* cobalt(0001) on lithium niobate (11−20): r²SCAN+rVV10 with HSE06 band edges n-type barrier height 1.05 eV
* Pm-3m TmIn3(100) on top of Fd-3m germanium(100): r²SCAN+rVV10 with HSE06 band edges (remark: this method failed a lab check: a barrier's change between two metals on one substrate; 4f levels left out) n-type barrier height 0.600 eV, p-type barrier height 0.0706 eV